We ran r²SCAN+rVV10 shifted to the HSE06 gap on HfP2O6F2 in P-3m1 and found that its static refractive index n(0) is 1.61, its optical dielectric constant is 2.58, its refractive index n (λ = 589 nm) is 1.62, its long-wavelength birefringence is 0.059, its optical birefringence at 589 nm is 0.063 and its reciprocal dispersive power is 64. We ran r²SCAN shifted to the HSE06 gap on PtSSn in P2<sub>1</sub>3, no. 198 and found that its static refractive index n(0) is 4.08, its optical dielectric constant is 16.6, its refractive index n (λ = 589 nm) is 5.59, its direct absorption edge (α = 1 μm⁻¹) is 1.48 eV, its theoretical excess of the optical onset over the energy gap is 0.34 eV and its direct absorption edge (α = 10 μm⁻¹) is 1.51 eV. When Br<sub>6</sub>CaNa<sub>2</sub>Pb in R3, no. 146 is calculated with r²SCAN shifted to the HSE06 gap with spin–orbit coupling, the static refractive index n(0) is 1.90, the optical dielectric constant is 3.59, the refractive index n (λ = 589 nm) is 1.97, the long-wavelength birefringence is 0.014, the optical birefringence at 589 nm is 0.016 and the reciprocal dispersive power is 17. We ran r²SCAN shifted to the HSE06 gap on ordered Mg<sub>0.5</sub>Cd<sub>0.5</sub>S in Cm, no. 8 and found that its static refractive index n(0) is 2.12, its optical dielectric constant is 4.50, its refractive index n (λ = 589 nm) is 2.21, its long-wavelength birefringence is 0.008, its optical birefringence at 589 nm is 0.009 and its reciprocal dispersive power is 16. We ran r²SCAN+U shifted to the HSE06 gap on triplite-type Co<sub>2</sub>FO<sub>4</sub>P in C2/c, no. 15 and found that its static refractive index n(0) is 1.71, its optical dielectric constant is 2.91, its refractive index n (λ = 589 nm) is 1.72, its long-wavelength birefringence is 0.009, its optical birefringence at 589 nm is 0.010 and its reciprocal dispersive power is 55. When GdO<sub>4</sub>Rb<sub>2</sub>Y in P-3m1, no. 164 is calculated with r²SCAN shifted to the HSE06 gap, the static refractive index n(0) is 1.84, the optical dielectric constant is 3.39, the refractive index n (λ = 589 nm) is 1.87, the long-wavelength birefringence is 0.062, the optical birefringence at 589 nm is 0.066 and the reciprocal dispersive power is 41. When BaIO<sub>6</sub>Y in P312, no. 149 is calculated with r²SCAN shifted to the HSE06 gap, the static refractive index n(0) is 1.77, the optical dielectric constant is 3.13, the refractive index n (λ = 589 nm) is 1.79, the long-wavelength birefringence is 0.052, the optical birefringence at 589 nm is 0.055 and the reciprocal dispersive power is 43. We ran r²SCAN+rVV10 shifted to the HSE06 gap on Cs<sub>2</sub>HISe in P2<sub>1</sub>/m, no. 11 and found that its static refractive index n(0) is 1.86, its optical dielectric constant is 3.45, its refractive index n (λ = 589 nm) is 1.91, its long-wavelength birefringence is 0.060, its optical birefringence at 589 nm is 0.064 and its reciprocal dispersive power is 25. When Ag<sub>2</sub>MgNpS<sub>4</sub> in P2/m, no. 10 is calculated with r²SCAN shifted to the HSE06 gap, the static refractive index n(0) is 2.73, the optical dielectric constant is 7.43, the refractive index n (λ = 589 nm) is 3.18, the long-wavelength birefringence is 0.184, the optical birefringence at 589 nm is 0.351 and the direct absorption edge (α = 1 μm⁻¹) is 2.00 eV. When C<sub>4</sub>Cl<sub>4</sub>S<sub>3</sub> in P-1, no. 2 is calculated with r²SCAN+rVV10 shifted to the HSE06 gap, the static refractive index n(0) is 2.00, the optical dielectric constant is 3.99, the refractive index n (λ = 589 nm) is 2.09, the long-wavelength birefringence is 0.292, the optical birefringence at 589 nm is 0.383 and the reciprocal dispersive power is 13. When double perovskite O<sub>6</sub>SbSr<sub>2</sub>Yb is calculated with r²SCAN shifted to the HSE06 gap, the static refractive index n(0) is 1.76, the optical dielectric constant is 3.10, the refractive index n (λ = 589 nm) is 1.78, the long-wavelength birefringence is 0.013, the optical birefringence at 589 nm is 0.015 and the reciprocal dispersive power is 77. When CsRbSbTl in Imm2, no. 44 is calculated with r²SCAN shifted to the HSE06 gap with spin–orbit coupling, the static refractive index n(0) is 3.33, the optical dielectric constant is 11.1, the refractive index n (λ = 589 nm) is 2.68, the long-wavelength birefringence is 1.171, the optical birefringence at 589 nm is 1.214 and the direct absorption edge (α = 1 μm⁻¹) is 0.68 eV. When BaCsNbS<sub>4</sub> in P2<sub>1</sub>/m, no. 11 is calculated with r²SCAN+rVV10 shifted to the HSE06 gap, the static refractive index n(0) is 2.17, the optical dielectric constant is 4.72, the refractive index n (λ = 589 nm) is 2.30, the long-wavelength birefringence is 0.072, the optical birefringence at 589 nm is 0.092 and the reciprocal dispersive power is 12. We ran r²SCAN shifted to the HSE06 gap with spin–orbit coupling on At<sub>4</sub>Na<sub>3</sub>Tl in Cmmm, no. 65 and found that its static refractive index n(0) is 2.23, its optical dielectric constant is 4.98, its refractive index n (λ = 589 nm) is 2.45, its long-wavelength birefringence is 0.024, its optical birefringence at 589 nm is 0.035 and its direct absorption edge (α = 1 μm⁻¹) is 2.68 eV. When Na6MoBr12 in R-3 is calculated with r²SCAN+rVV10 shifted to the HSE06 gap, the static refractive index n(0) is 2.51, the optical dielectric constant is 6.31, the refractive index n (λ = 589 nm) is 0.45, the long-wavelength birefringence is 0.068, the optical birefringence at 589 nm is 0.231 and the direct absorption edge (α = 1 μm⁻¹) is 1.40 eV. We ran r²SCAN+rVV10 shifted to the HSE06 gap on UH8C14O6 in C2/m and found that its static refractive index n(0) is 1.89, its optical dielectric constant is 3.56, its refractive index n (λ = 589 nm) is 1.99, its long-wavelength birefringence is 0.577, its optical birefringence at 589 nm is 0.750 and its direct absorption edge (α = 1 μm⁻¹) is 3.02 eV. When Ca3HgCl8 in R-3m is calculated with r²SCAN+rVV10 shifted to the HSE06 gap, the static refractive index n(0) is 1.76, the optical dielectric constant is 3.11, the refractive index n (λ = 589 nm) is 1.80, the long-wavelength birefringence is 0.049, the optical birefringence at 589 nm is 0.052 and the reciprocal dispersive power is 31. We ran r²SCAN shifted to the HSE06 gap on RbLi2Be2H7 in Pnma and found that its static refractive index n(0) is 1.64, its optical dielectric constant is 2.69, its refractive index n (λ = 589 nm) is 1.67, its long-wavelength birefringence is 0.020, its optical birefringence at 589 nm is 0.023 and its reciprocal dispersive power is 33. We ran r²SCAN+U shifted to the HSE06 gap on KLuNiO<sub>3</sub> in Cmcm, no. 63 and found that its static refractive index n(0) is 1.84, its optical dielectric constant is 3.39, its refractive index n (λ = 589 nm) is 1.89, its long-wavelength birefringence is 0.148, its optical birefringence at 589 nm is 0.176 and its reciprocal dispersive power is 23. When magnesium metavanadate in C2/m, no. 12 is calculated with r²SCAN shifted to the HSE06 gap, the static refractive index n(0) is 2.04, the optical dielectric constant is 4.16, the refractive index n (λ = 589 nm) is 2.11, the long-wavelength birefringence is 0.132, the optical birefringence at 589 nm is 0.138 and the reciprocal dispersive power is 21. When Bi4As2S3 in P-3m1 is calculated with r²SCAN+rVV10 shifted to the HSE06 gap, the static refractive index n(0) is 5.23, the optical dielectric constant is 27.4, the refractive index n (λ = 589 nm) is 7.57, the long-wavelength birefringence is 0.502, the optical birefringence at 589 nm is 0.326 and the direct absorption edge (α = 1 μm⁻¹) is 1.17 eV. When CaMo<sub>2</sub>O<sub>4</sub> in Cmcm, no. 63 is calculated with r²SCAN+U shifted to the HSE06 gap, the static refractive index n(0) is 2.29, the optical dielectric constant is 5.24, the refractive index n (λ = 589 nm) is 2.39, the long-wavelength birefringence is 0.064, the optical birefringence at 589 nm is 0.081 and the reciprocal dispersive power is 16. We ran r²SCAN shifted to the HSE06 gap on Ba<sub>5</sub>F<sub>2</sub>N<sub>4</sub>Ti in Amm2, no. 38 and found that its static refractive index n(0) is 2.37, its optical dielectric constant is 5.63, its refractive index n (λ = 589 nm) is 2.61, its long-wavelength birefringence is 0.099, its optical birefringence at 589 nm is 0.232 and its direct absorption edge (α = 1 μm⁻¹) is 1.79 eV. We ran r²SCAN shifted to the HSE06 gap on AuSe<sub>2</sub>Y in P-42<sub>1</sub>m, no. 113 and found that its static refractive index n(0) is 3.06, its optical dielectric constant is 9.39, its refractive index n (λ = 589 nm) is 3.47, its long-wavelength birefringence is 0.209, its optical birefringence at 589 nm is 0.174 and its direct absorption edge (α = 1 μm⁻¹) is 1.26 eV. When C8H16Br4S2Te in P21/c is calculated with r²SCAN+rVV10 shifted to the HSE06 gap, the static refractive index n(0) is 2.16, the optical dielectric constant is 4.68, the refractive index n (λ = 589 nm) is 2.42, the long-wavelength birefringence is 0.028, the optical birefringence at 589 nm is 0.178 and the direct absorption edge (α = 1 μm⁻¹) is 2.64 eV. When F<sub>11</sub>Mo<sub>2</sub>Y in Ibam, no. 72 is calculated with r²SCAN+U shifted to the HSE06 gap, the static refractive index n(0) is 1.63, the optical dielectric constant is 2.66, the refractive index n (λ = 589 nm) is 1.65, the long-wavelength birefringence is 0.030, the optical birefringence at 589 nm is 0.035 and the reciprocal dispersive power is 35. We ran r²SCAN+rVV10 shifted to the HSE06 gap on tetragonal Br<sub>5</sub>CsPb<sub>2</sub> and found that its static refractive index n(0) is 2.16, its optical dielectric constant is 4.65, its refractive index n (λ = 589 nm) is 2.25, its long-wavelength birefringence is 0.082, its optical birefringence at 589 nm is 0.099 and its reciprocal dispersive power is 16. We ran r²SCAN+U shifted to the HSE06 gap on BaO<sub>16</sub>V<sub>8</sub> in P-1, no. 2 and found that its static refractive index n(0) is 2.61, its optical dielectric constant is 6.82, its refractive index n (λ = 589 nm) is 2.21, its long-wavelength birefringence is 0.242, its optical birefringence at 589 nm is 0.372 and its direct absorption edge (α = 1 μm⁻¹) is 1.41 eV. We ran r²SCAN+U shifted to the HSE06 gap on Zn3V2Si4O14 in C2/c and found that its static refractive index n(0) is 1.80, its optical dielectric constant is 3.25, its refractive index n (λ = 589 nm) is 1.85, its long-wavelength birefringence is 0.091, its optical birefringence at 589 nm is 0.135 and its reciprocal dispersive power is 18. When BiK<sub>3</sub>S<sub>6</sub>Y<sub>2</sub> in C2/m, no. 12 is calculated with r²SCAN+rVV10 shifted to the HSE06 gap, the static refractive index n(0) is 2.31, the optical dielectric constant is 5.35, the refractive index n (λ = 589 nm) is 2.44, the long-wavelength birefringence is 0.148, the optical birefringence at 589 nm is 0.187 and the reciprocal dispersive power is 14. When BaCuF<sub>7</sub>Fe in Cc, no. 9 is calculated with r²SCAN+U shifted to the HSE06 gap, the static refractive index n(0) is 1.56, the optical dielectric constant is 2.43, the refractive index n (λ = 589 nm) is 1.57, the long-wavelength birefringence is 0.025, the optical birefringence at 589 nm is 0.027 and the reciprocal dispersive power is 54. When BiMnNbO<sub>5</sub> in P-1, no. 2 is calculated with r²SCAN+U shifted to the HSE06 gap, the static refractive index n(0) is 2.08, the optical dielectric constant is 4.34, the refractive index n (λ = 589 nm) is 2.15, the long-wavelength birefringence is 0.062, the optical birefringence at 589 nm is 0.068 and the reciprocal dispersive power is 23.